Y3AsS2 (P-3m1) / PET-OMat-S (machine-learned potential) / cell volume: 133.9 Å³ / number of formula units Z: 1
Cs2 F5 Ni1 (P4/mmm, No. 123) / r²SCAN+rVV10 / cell volume (8 atoms): 161.7 Å³ / volume per atom: 20.21 Å³
Mg1 O12 Rh3 Y4 (P-1, No. 2) / r²SCAN / cell volume (Z = 1): 227.2 Å³ / volume per atom: 11.36 Å³
sodalite-type Ca4Al6O13 / r²SCAN / cell volume (46 atoms): 680.3 Å³ / volume per atom: 14.79 Å³
K1 Li1 Te1 (P63/mmc, No. 194) / HSE06+D3 / cell volume (Z = 2): 169.7 Å³
Ag1 Al8 Au1 Cu2 (C222, No. 21) / PBEsol / cell volume (Z = 2): 384.0 Å³ / volume per atom: 16.00 Å³
Fe7Ni (Im-3m) / r²SCAN / cell volume: 185.3 Å³ / number of atoms in the cell: 16
As1 Au1 Pd1 Sb1 Sr1 (P4/nmm, No. 129) / HSEsol / cell volume: 221.1 Å³ / number of atoms in the cell: 10
Ga4 Hg1 Sb4 Te1 (Cm, No. 8) / r²SCAN+rVV10 / cell volume (20 atoms): 591.4 Å³
Ge1 Ir1 V1 (F-43m, No. 216) / r²SCAN / cell volume: 195.2 Å³ / number of formula units Z: 4
Bi1 O2 (P-3m1, No. 164) / PBE / cell volume: 60.69 Å³ / number of atoms in the cell: 3
CuAu-ordered Ga0.5Al0.5N (P-4m2, No. 115) / HSE06 / cell volume: 43.52 Å³ / number of atoms in the cell: 4
C1 Ge3 Si4 (Cm, No. 8) / PBEsol / cell volume (16 atoms): 289.3 Å³
C1 Cl2 N2 Pb2 (C2/m, No. 12) / PBEsol / cell volume (14 atoms): 291.2 Å³
B2 N1 P1 (P-4m2, No. 115) / LDA / cell volume (Z = 1): 33.83 Å³ / volume per atom: 8.457 Å³
AcOCl (P4/nmm) / r²SCAN / cell volume: 129.5 Å³ / number of atoms in the cell: 6
B1 Hf1 S1 Ti1 (R3m, No. 160) / MACE-MPA-0 (machine-learned potential) / cell volume (hexagonal axes, Z = 3): 176.2 Å³
As1 Li2 Te4 Tl1 (I-42m, No. 121) / LDA (remark: doubtful: it relaxed to a cell whose proportions differ from the given one's by over 8%) / cell volume (16 atoms): 449.6 Å³ / volume per atom: 28.10 Å³
B1 Ge1 Mn6 Si1 (P-6, No. 174) / MACE-MPA-0 (machine-learned potential) / cell volume: 101.6 Å³ / number of formula units Z: 1
γ-VH2 (Fm-3m) / r²SCAN / cell volume: 73.44 Å³ / number of atoms in the cell: 12
PtPd2NiGe4 (Pm) / PBE / cell volume (8 atoms): 127.7 Å³
chalcopyrite CuAlS2 (I-42d, No. 122) / r²SCAN / cell volume (16 atoms): 293.7 Å³ / volume per atom: 18.36 Å³
Mo1 Se4 Sr1 (I41/amd, No. 141) / r²SCAN / cell volume: 797.9 Å³ / number of atoms in the cell: 24
Ni1 Ru1 Ta1 Zn1 (F-43m, No. 216) / SevenNet-l3i5 (machine-learned potential) / cell volume: 228.6 Å³ / number of atoms in the cell: 16
Ge1 Pt5 Zn2 (Pbam, No. 55) / r²SCAN / cell volume: 234.7 Å³ / number of formula units Z: 2
Mo1 V4 W1 (F-43m, No. 216) / r²SCAN / cell volume: 338.4 Å³ / number of formula units Z: 4
C1 Co1 Ga1 Mo1 (P63mc, No. 186) / PET-OMat-S (machine-learned potential) / cell volume (Z = 2): 96.46 Å³
Eu1 O4 Si1 Sr1 (Cmcm, No. 63) / r²SCAN / cell volume (Z = 4): 417.5 Å³
COTe (R3m) / r²SCAN+D3(BJ) / cell volume (hexagonal axes): 247.1 Å³ / number of atoms in the cell: 9 / volume per atom: 27.46 Å³
TaSi2C2Sn (P3m1) / rVV10 / cell volume: 88.28 Å³ / number of formula units Z: 1
Rb2AgInBr3Cl3 (Fmm2) / revPBE+D3(BJ) / cell volume: 1235 Å³ / number of atoms in the cell: 40
S1 Ta1 (P-6m2, No. 187) / vdW-DF3-opt2 / cell volume (2 atoms): 30.60 Å³ / volume per atom: 15.30 Å³